DFT results

orthorhombic Ta$_2$Sr$_2$O$_7$ (Cmcm) by derived from HSE06, and from the study of self-trapping (r²SCAN, with the carrier's self-interaction removed), with any spin-orbit correction => calculated energy gap, corrected for any spin-orbit coupling, minus the depth of the self-trapped electron state below the CBM 3.49 eV
sinoite (Si$_2$ON$_2$) by derived from HSE06, and from the study of self-trapping (r²SCAN, with the carrier's self-interaction removed), with any spin-orbit correction => calculated energy gap, corrected for any spin-orbit coupling, minus the depth of the self-trapped electron state below the CBM 3.35 eV